When BeMg<sub>3</sub>S<sub>4</sub> (space group R-3m) is calculated with r2SCAN meta-GGA, the lowest ω<sub>opt</sub>(Γ) (< 0 if imaginary) is -227.0 cm^-1, the one-third of the trace of the high-frequency dielectric tensor is 5.484, the orientationally averaged refractive index in the long-wavelength limit is 2.342 and the linear birefringence (e-ray index minus o-ray index) is -0.024.
We ran HSE06 hybrid DFT on F<sub>6</sub>HfKNa (space group P312) and found that its lowest ω<sub>opt</sub>(Γ) (< 0 if imaginary) is 77.11 cm^-1.
We ran DFT (PBEsol) on AgIr<sub>7</sub> (space group Fm-3m) and found that its lowest ω<sub>opt</sub>(Γ) (< 0 if imaginary) is 65.05 cm^-1.
We ran EAM (force field) on CuNi<sub>2</sub>Zr (space group I-4m2) and found that its lowest ω<sub>opt</sub>(Γ) (< 0 if imaginary) is 142.6 cm^-1.
When CdMg<sub>2</sub>Se<sub>4</sub>Zn (space group Cm) (biaxially strained by +3% in the (010) plane, cell otherwise fixed) is calculated with r2SCAN meta-GGA, the lowest ω<sub>opt</sub>(Γ) (< 0 if imaginary) is 49.23 cm^-1, the one-third of the trace of the high-frequency dielectric tensor is 5.241 and the orientationally averaged refractive index in the long-wavelength limit is 2.289.
When WGe (space group P4/nmm) is calculated with WC, the lowest ω<sub>opt</sub>(Γ) (< 0 if imaginary) is 137.8 cm^-1.
When CoInPdSc (space group F-43m) is calculated with GAM, the lowest ω<sub>opt</sub>(Γ) (< 0 if imaginary) is 154.7 cm^-1.
We ran r2SCAN meta-GGA on F<sub>4</sub>Tl<sub>2</sub>V (space group I4/mmm) (+1.6% isotropic strain within the (001) plane) and found that its lowest ω<sub>opt</sub>(Γ) (< 0 if imaginary) is 32.34 cm^-1.
When Ag<sub>2</sub>BeGeSeTe<sub>3</sub> (space group P1) (+1.5% isotropic strain within the (001) plane) is calculated with PET-OMAD-S (machine-learned potential), the lowest ω<sub>opt</sub>(Γ) (< 0 if imaginary) is 30.82 cm^-1.
We ran r²SCAN+D3(BJ) on In<sub>2</sub>O<sub>11</sub>Si<sub>4</sub> (space group P-1) and found that its lowest ω<sub>opt</sub>(Γ) (< 0 if imaginary) is -216.7 cm^-1.
When Hf<sub>2</sub>MoPd (space group P4/mmm) is calculated with r2SCAN meta-GGA, the lowest ω<sub>opt</sub>(Γ) (< 0 if imaginary) is 78.11 cm^-1.
We ran DFT (PBEsol) on Sc<sub>2</sub>ZnZr (space group P4/mmm) and found that its lowest ω<sub>opt</sub>(Γ) (< 0 if imaginary) is 124.1 cm^-1.
When CsKSe (space group P4/nmm) is calculated with r2SCAN meta-GGA, the lowest ω<sub>opt</sub>(Γ) (< 0 if imaginary) is 41.23 cm^-1, the mean phonon thermal conductivity κ<sub>ph</sub> at a temperature of 300 K is 0.731 W/m-K, the basal-plane (⊥ c) lattice thermal conductivity at T = 300 K is 0.768 W/m-K, the c-axis κ<sub>lat</sub> at 300 K is 0.657 W/m-K and the average κ<sub>L</sub> at 300 K (isotopically pure) is 0.734 W/m-K.
We ran r²SCAN+D3(BJ) on chlorine azide (space group Cmc2<sub>1</sub>) and found that its lowest ω<sub>opt</sub>(Γ) (< 0 if imaginary) is 69.86 cm^-1.
We ran DFT (PBEsol) on Co<sub>4</sub>Cu<sub>2</sub>NiRh (space group P4/mmm) and found that its lowest ω<sub>opt</sub>(Γ) (< 0 if imaginary) is 125.1 cm^-1.
We ran r2SCAN meta-GGA on AuCuIn<sub>4</sub>Sc<sub>6</sub> (space group I4/mmm) (-1.5% isotropic strain within the (001) plane) and found that its lowest ω<sub>opt</sub>(Γ) (< 0 if imaginary) is 17.78 cm^-1.